Calculated properties

r²SCAN gives Ca2In3Sn (Pmm2) a formation energy relative to the convex hull of 118 meV per atom, an energy of cohesion of 2.90 eV per atom, a D(E_F) of 0.47 per eV per atom, an unrenormalised electronic heat capacity coefficient of 6.60 mJ/(mol K²), a D_calc of 5.59 g/cm^3 and a ΔE_f with SOC of -0.468 eV per atom.

r²SCAN gives trigonal NiRh2Pd2 (P-3m1) a formation energy relative to the convex hull of 79 meV per atom, an energy of cohesion of 4.68 eV per atom, a D(E_F) of 1.10 per eV per atom, an unrenormalised electronic heat capacity coefficient of 13.00 mJ/(mol K²) and a D_calc of 11.42 g/cm^3.

r²SCAN predicts that CoNi2Zn8 (Immm) has a formation energy relative to the convex hull of 58 meV per atom, an energy of cohesion of 2.46 eV per atom, a D(E_F) of 0.25 per eV per atom, an unrenormalised electronic heat capacity coefficient of 6.5 mJ/(mol K²) and a D_calc of 8.18 g/cm^3.

r²SCAN gives monoclinic ordered Cs0.5Rb1.5MgPb (Pm) a constant-volume heat capacity at 50 K of 68.8 J/(mol K), a constant-volume heat capacity at 100 K of 86.8 J/(mol K), a constant-volume heat capacity at 200 K of 95.6 J/(mol K), a constant-volume heat capacity at 298 K of 97.6 J/(mol K), a constant-volume heat capacity at 600 K of 99.2 J/(mol K) and a constant-volume heat capacity at 1000 K of 99.6 J/(mol K).

r2SCAN, quasi-harmonic to first order, at constant pressure, with the electrons' part, if any predicts that cubic Ca4Al6O13 (I-43m) has a r2SCAN isobaric heat capacity at 300 K of 400 J/(mol K).

r²SCAN gives trigonal VCrGeC (P-3m1) a formation energy relative to the convex hull of 18 meV per atom, an energy of cohesion of 5.21 eV per atom, a D(E_F) of 0.51 per eV per atom, an unrenormalised electronic heat capacity coefficient of 4.84 mJ/(mol K²) and a D_calc of 6.55 g/cm^3.

r²SCAN predicts that tetragonal ZnGaAl2 (P4/mmm) has a formation energy relative to the convex hull of 71 meV per atom, an energy of cohesion of 2.80 eV per atom, a D(E_F) of 0.34 per eV per atom, an unrenormalised electronic heat capacity coefficient of 3.20 mJ/(mol K²) and a D_calc of 4.95 g/cm^3.

r2SCAN+U gives orthorhombic LiFePO4 (Cmcm) a constant-volume heat capacity at 50 K of 11.9 J/(mol K), a constant-volume heat capacity at 100 K of 44.1 J/(mol K), a constant-volume heat capacity at 200 K of 91.0 J/(mol K), a constant-volume heat capacity at 298 K of 118.3 J/(mol K), a constant-volume heat capacity at 600 K of 153.3 J/(mol K) and a constant-volume heat capacity at 1000 K of 165.9 J/(mol K).

r²SCAN predicts that monoclinic Ba2Pd2Ga (C2/c) has a formation energy relative to the convex hull of 23 meV per atom, an energy of cohesion of 3.66 eV per atom, a D(E_F) of 0.28 per eV per atom, an unrenormalised electronic heat capacity coefficient of 3.35 mJ/(mol K²) and a D_calc of 6.98 g/cm^3.

r²SCAN predicts that tetragonal MnPd3In2 (P4/mmm) has a formation energy relative to the convex hull of 27 meV per atom, an energy of cohesion of 3.93 eV per atom, a D(E_F) of 0.37 per eV per atom, an unrenormalised electronic heat capacity coefficient of 5.28 mJ/(mol K²) and a D_calc of 10.05 g/cm^3.

r²SCAN gives Cu9Al4 with silver occupying 18 out of 36 copper sites and antimony occupying 5 out of 16 aluminum sites (remark: it fails the test of stability) a relative volume of formation of -4.68 %, a formation energy of -0.0195 eV/atom and an E_hull (compound itself excluded from the hull) of 0.12 eV/atom.

r²SCAN predicts that hexagonal YRh3Ge2 (P63/mmc) has a formation energy relative to the convex hull of 37 meV per atom, an energy of cohesion of 5.55 eV per atom, a D(E_F) of 0.36 per eV per atom, an unrenormalised electronic heat capacity coefficient of 5.10 mJ/(mol K²) and a D_calc of 9.23 g/cm^3.

r²SCAN gives monoclinic La4RhPt2 (C2/m) a formation energy relative to the convex hull of 53 meV per atom, an energy of cohesion of 5.59 eV per atom, a D(E_F) of 0.75 per eV per atom, an unrenormalised electronic heat capacity coefficient of 12.32 mJ/(mol K²), a D_calc of 8.49 g/cm^3 and a ΔE_f with SOC of -0.922 eV per atom.

r²SCAN gives tetragonal Ni2CuAuN (P4/mmm) a formation energy relative to the convex hull of 18 meV per atom, an energy of cohesion of 4.31 eV per atom, a D(E_F) of 0.49 per eV per atom, an unrenormalised electronic heat capacity coefficient of 5.80 mJ/(mol K²), a D_calc of 11.61 g/cm^3 and a ΔE_f with SOC of -0.027 eV per atom.

r²SCAN predicts that cubic RuRhGaSi (F-43m) has a formation energy relative to the convex hull of 88 meV per atom, an energy of cohesion of 5.42 eV per atom, a D(E_F) of 0.28 per eV per atom, an unrenormalised electronic heat capacity coefficient of 2.68 mJ/(mol K²) and a D_calc of 9.66 g/cm^3.

r2SCAN+U predicts that CdV2(P2O7)2 (P-1) has a constant-volume heat capacity at 50 K of 50 J/(mol K), a constant-volume heat capacity at 100 K of 134 J/(mol K), a constant-volume heat capacity at 200 K of 258 J/(mol K), a constant-volume heat capacity at 298 K of 336 J/(mol K), a constant-volume heat capacity at 600 K of 449 J/(mol K) and a constant-volume heat capacity at 1000 K of 494 J/(mol K).